Calculated properties

We ran DFT (r2SCAN) on BiRhSe (space group P213, no. 198) and found that its cell volume V (12 atoms) is 254.9 Å³.
When Os2Al3 (space group I4/mmm, no. 139) is calculated with DFT (r2SCAN), the cell volume V (Z = 2) is 136.7 Å³.
When Lu2S3 (space group R-3, no. 148) is calculated with MS-B86bl, the cell volume V (hexagonal axes, Z = 6) is 745.8 Å³ and the volume per atom is 24.86 Å³.
We ran r2SCAN+D3(BJ) on Sn4HfS4Se6 (space group P3m1, no. 156) and found that its cell volume V (Z = 1) is 371.3 Å³.